Simulation summary

Q: What does r²SCAN+rVV10 give for uranyl tellurite (UTeO5) (Ama2, no. 40)?
A: The volume of the conventional unit cell (Z = 4) is 474.0 Å³.

Task: estimate the r²SCAN+U result for Zn11Fe2O14 (zinc iron oxide) (R3m, no. 160).
Answer: volume of the conventional unit cell (hexagonal axes, Z = 3) 940.4 Å³

Q: What does PBE+D3 give for Y2Mo4O15 (P21/c) (remark: D3 may have made this false)?
A: The volume of the conventional unit cell (42 atoms) is 669.9 Å³.

Task: estimate the DFT (r2SCAN) result for Ni3PdSn3 intermetallic (Cm, no. 8).
Answer: volume of the conventional unit cell 231.9 Å³, number of formula units Z 2 and volume per atom 16.57 Å³

Q: What does DFT (r2SCAN) give for Al2Si2O7 (P-1)?
A: The volume of the conventional unit cell (11 atoms) is 114.6 Å³.

Q: What does DFT-PBEsol give for SrAuCuSi2 (strontium gold copper silicide) (I-4m2, no. 119)?
A: The volume of the conventional unit cell is 181.2 Å³ and the number of formula units Z is 2.

Q: What does DFT-PBEsol give for CdAlGaTe4 (cadmium aluminum gallium telluride) (I-4, no. 82)?
A: The volume of the conventional unit cell is 440.9 Å³, the number of formula units Z is 2 and the volume per atom is 31.49 Å³.

Q: What does r²SCAN+rVV10 give for Cs2Ba2SrO4 (cesium barium strontium oxide) (P-3m1, no. 164)?
A: The volume of the conventional unit cell is 209.3 Å³ and the number of formula units Z is 1.

Task: estimate the DFT (r2SCAN) result for ScAlSb2 (scandium aluminum antimonide) (P63mc, no. 186).
Answer: volume of the conventional unit cell (Z = 2) 226.2 Å³

Q: What does PET-MAD-S 1.6 (machine-learned potential) give for Ti2InS (titanium indium sulfide) (R3m, no. 160)?
A: The volume of the conventional unit cell (hexagonal axes) is 211.4 Å³, the number of atoms in the cell is 12 and the volume per atom is 17.62 Å³.

Q: What does DFT-PBEsol give for VRu3 intermetallic (Pm-3m, no. 221)?
A: The volume of the conventional unit cell (4 atoms) is 53.05 Å³ and the volume per atom is 13.26 Å³.

Q: What does r²SCAN+rVV10 give for KCrP (potassium chromium phosphide) (P4/nmm, no. 129)?
A: The volume of the conventional unit cell (6 atoms) is 169.9 Å³ and the volume per atom is 28.32 Å³.

Task: estimate the hybrid DFT (HSE06) result for MgTe (Pmmn).
Answer: volume of the conventional unit cell (12 atoms) 435.5 Å³

Task: estimate the r²SCAN+rVV10 result for Ag2HgGeTe4 (I-42m, no. 121).
Answer: volume of the conventional unit cell 506.2 Å³ and number of atoms in the cell 16

Task: estimate the DFT-PBEsol result for scandium niobate (ScNbO4) (P21, no. 4).
Answer: volume of the conventional unit cell 129.1 Å³ and number of atoms in the cell 12

Q: What does r²SCAN+D3(BJ) give for 1T-niobium disulfide?
A: The volume of the conventional unit cell (Z = 1) is 57.85 Å³.